Simulation summary

DFT (PBE) gives Zn2SeS (P3m1) a directionally averaged hole effective mass (harmonic mean) of 0.327 m₀.
DFT (r2SCAN) predicts that Ta5As4 (I4/m) has a density of 12.00 g/cm³, an energy above the convex hull of competing phases of -13 meV atom⁻¹, a cohesion energy of 6.29 eV per atom and a D(EF) of 0.29 per eV per atom.
DFT (LDA) gives RuO2 (P42/mnm) a density of electronic states g(E) within roughly 0.2 eV on either side of the Fermi level of 0.561 states/eV per atom.
Measurements on NaBiSe2 (NaCl type, disordered cations, Fm-3m) find a density of 6.4 g/cm³ (powder, pycnometer). DFT (PBEsol) gives NaBiSe2 (R-3m) a density of 6.133 g/cm³, an average nearest-neighbor distance ⟨dNN⟩ of 2.958 Å, a cell length a of 4.168 Å, a c of 21.06 Å and an average Bi-site bond length (6 nearest neighbors) of 2.937 Å.